Computed values

Compound, Space group, Method, Remark, Total spin moment [μB/formula unit]
M-TaTbO₄, -, MGGAC, other calculations of this phase find no net moment, 6.0
Cu₅Fe₄, #139, GGA-PBEsol, another spin order may be lower, 10.07